Calculated properties

Crystal, Symmetry, Case, Functional, Remark, Static dielectric constant, expt.
triclinic Ag2BaGeSe3S, No. 1, -, r²SCAN and r²SCAN+rVV10, -, 12, -
monoclinic ScBiS3, No. 11, -, r²SCAN and r²SCAN+rVV10, -, 28, -
monoclinic Ag2CsCl2I, No. 11, -, r²SCAN, -, 7, -
monoclinic In2Si2O7, No. 12, +1% axial strain in the [001] direction, PBEsol, -, 9, -
Sr2ScSbO6, R-3, -, PBEsol, -, 24, Sr2ScSbO6 (tetragonal): static permittivity = 12.5 (at 1 MHz)
rhombohedral NdAl3B4O12, -, -, r²SCAN, -, 12, -
orthorhombic ZrFeF6, No. 71, -, r²SCAN+U and HSE06, has imaginary modes, 6, -
orthorhombic MnSb2S4, -, -, r²SCAN and PBEsol+U, -, 33, -
epsilon-Bi2O3, No. 56, ε_biax = -1.5% in the (100) plane, PBEsol, -, 25, "unstrained Bi2O3 (P21/c): static permittivity = 18.2 (298 K, at 2 MHz)"
tetragonal InAsO4, No. 141, -, r²SCAN, -, 10, -
tetragonal Sr3BaCl4I4, No. 107, in the BaSr3Cl4Br4 lattice, PBEsol, -, 7, -
tetragonal Zn2GeSiN4, No. 82, -, r²SCAN, -, 10, -